crystal & space group & method & remark & result \\
\hline
Ga5 N2 P3 & R3m & r2SCAN & - & cell volume per atom 16.6 Å³ per atom \\
Cu1 Nb1 O3 & C2/m & r2SCAN & - & mean Li half-cell voltage on discharge to 0.05 V 1.08 V; specific capacity Q for Li at potentials ≥ 0.05 V 852 mAh/g; ΔV/V (Li half-cell, discharged to 0.05 V) 59 % \\
Na2 Nd3 Se3 Te2 & R3m & r2SCAN & 4f moments left out & magnetic moment per atom 0.00 Bohr magnetons per atom \\
As1 Te1 Y2 & P6₃/mmc & r2SCAN+rVV10 & - & reflectivity at 450 nm 28 %; reflectivity at 550 nm 32 %; reflectivity at 633 nm 34 %; reflectivity at 650 nm 34 % \\